Calculated properties

r2SCAN gives tetragonal Sr2Pd2Pt2P3 (I-4m2, tetragonal) a volume of the conventional unit cell of 340.6 Å³ and a number of atoms in the cell of 18. PBEsol gives Cs3RbSr4Sb4 (I4mm) a volume of the conventional unit cell of 1097 Å³ and a number of atoms in the cell of 24. r2SCAN gives orthorhombic CaPtSn (Pnma, orthorhombic) a volume of the conventional unit cell (Z = 4) of 268.6 Å³. r2SCAN predicts that MgNiCuZn (F-43m) has a volume of the conventional unit cell (16 atoms) of 207.4 Å³. SevenNet-0+D3(BJ) (machine-learned potential) predicts that GeTiO4 (P63mc) has a volume of the conventional unit cell of 275.3 Å³ and a number of formula units Z of 2. PET-OMat-S (machine-learned potential) gives MnP-type PtGe a volume of the conventional unit cell of 134.7 Å³ and a number of formula units Z of 4. r²SCAN+U predicts that Mn4SiO7 (P63) has a volume of the conventional unit cell (Z = 2) of 271.9 Å³. r²SCAN+rVV10 gives BaSn3S4 (Pm) a volume of the conventional unit cell (Z = 1) of 211.0 Å³ and a volume per atom of 26.37 Å³. r²SCAN+rVV10 predicts that PbTe (P63/mmc) has a volume of the conventional unit cell of 414.0 Å³ and a number of formula units Z of 6. N12 predicts that orthorhombic Rh5Sn3 (Cmmm, orthorhombic) has a volume of the conventional unit cell (Z = 2) of 253.8 Å³. BLYP predicts that tetragonal Pb4CdTe5 (I4/mmm, tetragonal) has a volume of the conventional unit cell of 744.0 Å³ and a number of atoms in the cell of 20. LDA gives orthorhombic LaSi (Cmcm, orthorhombic) a volume of the conventional unit cell of 386.6 Å³ and a number of atoms in the cell of 16. rev-vdW-DF2 predicts that monoclinic CsNbOF4 (C2, monoclinic) has a volume of the conventional unit cell (14 atoms) of 249.3 Å³. r2SCAN gives hexagonal Nb4ZnGaC2 (P-6m2, hexagonal) a volume of the conventional unit cell (Z = 1) of 116.2 Å³. PBEsol gives NaAsS2 (R-3m) a volume of the conventional unit cell (hexagonal axes, Z = 3) of 236.7 Å³. r2SCAN predicts that rhombohedral K2PbSnCl6 (R3, rhombohedral) has a volume of the conventional unit cell (hexagonal axes) of 986.7 Å³, a number of atoms in the cell of 30 and a volume per atom of 32.89 Å³. r2SCAN predicts that tetragonal ZrPd6Ag (P4/mmm, tetragonal) has a volume of the conventional unit cell of 126.0 Å³ and a number of atoms in the cell of 8. r2SCAN gives CdCl2-type NiCl2 a volume of the conventional unit cell (hexagonal axes) of 187.4 Å³ and a number of formula units Z of 3. r²SCAN+rVV10 predicts that Lu3PdNi2 (P4/mmm) has a volume of the conventional unit cell (6 atoms) of 108.4 Å³ and a volume per atom of 18.07 Å³. PET-OMAD-S+D3(BJ) (machine-learned potential) predicts that KTlAgTaSe4 (I222) has a volume of the conventional unit cell (Z = 2) of 389.2 Å³ and a volume per atom of 24.32 Å³. r2SCAN gives rhombohedral CaY3In8 (R3m, rhombohedral) a volume of the conventional unit cell (hexagonal axes, 36 atoms) of 916.7 Å³. LDA predicts that trigonal TaSn2S3Se3 (P3m1, trigonal) has a volume of the conventional unit cell of 195.3 Å³ and a number of formula units Z of 1. PBEsol gives orthorhombic HgZn3Se3Te (Imm2, orthorhombic) a volume of the conventional unit cell of 809.3 Å³ and a number of formula units Z of 4. r2SCAN predicts that tetragonal Rh2BeAl2 (P4/nmm, tetragonal) has a volume of the conventional unit cell (Z = 2) of 126.7 Å³. r²SCAN+rVV10 predicts that yavapaiite-type BaGe(PO4)2 (C2/m, monoclinic) has a volume of the conventional unit cell of 307.2 Å³, a number of atoms in the cell of 24 and a volume per atom of 12.80 Å³. PET-MAD-S 1.6+D3(BJ) (machine-learned potential) gives HgGa2S4 (Aem2) a volume of the conventional unit cell of 625.1 Å³, a number of atoms in the cell of 28 and a volume per atom of 22.33 Å³. PBEsol gives rhombohedral AlCo3 (R-3m, rhombohedral) a volume of the conventional unit cell (hexagonal axes) of 393.6 Å³, a number of atoms in the cell of 36 and a volume per atom of 10.93 Å³. r2SCAN predicts that tetragonal Sr2Pd4ZnGe3 (P-4m2, tetragonal) has a volume of the conventional unit cell (Z = 1) of 197.0 Å³. r2SCAN predicts that triclinic Lu7NbSn16 (P-1, triclinic) has a volume of the conventional unit cell of 1175 Å³, a number of atoms in the cell of 48 and a volume per atom of 24.47 Å³. r²SCAN+rVV10 gives orthorhombic RbAc2CuS4 (Cmcm, orthorhombic) a volume of the conventional unit cell of 903.0 Å³ and a number of formula units Z of 4. SevenNet-l3i5+D3(BJ) (machine-learned potential) gives monoclinic Te3Cl2 (P21/c, monoclinic) a volume of the conventional unit cell of 594.1 Å³, a number of atoms in the cell of 20 and a volume per atom of 29.71 Å³. PBE gives anyuiite (AuPb2) a volume of the conventional unit cell of 322.9 Å³ and a number of formula units Z of 4.